DFT results

Formula; Space group; Functional; Result
BeCu2HgO5; P2_1/c; r2SCAN+rVV10; "volume of the conventional unit cell (Z = 4) 427.7 Å³; volume per atom 11.88 Å³"
tantalum dioxide bromide (TaO2Br); P4/mmm; DFT (PBE); "volume of the conventional unit cell 80.28 Å³; number of formula units Z 1"